First-principles data

Within r²SCAN+rVV10, C6H4Cl2CuN2 (space group P2_1/c) is found to have a copper site moment of 0.60 μB.
P-type carriers in BaSnV2O8 (space group C2/m) was studied in HSE06 with spin–orbit coupling, where its 600 K Seebeck coefficient when doped to 1e+18 carriers per cubic centimeter equals 743 μV/K, its 600 K Seebeck coefficient when doped to 1e+19 carriers per cubic centimeter equals 545 μV/K, its 600 K Seebeck coefficient when doped to 1e+20 carriers per cubic centimeter equals 348 μV/K and its 600 K Seebeck coefficient when doped to 1e+21 carriers per cubic centimeter equals 162 μV/K.